First-principles data

crystal & symmetry & method & average partial charge on barium by Bader partitioning [e] & average partial charge on magnesium by Bader partitioning [e] & average partial charge on palladium by Bader partitioning [e] \\
\hline
Ba2MgPd & R3m & r2SCAN+rVV10 & 0.75 & 0.89 & -2.38 \\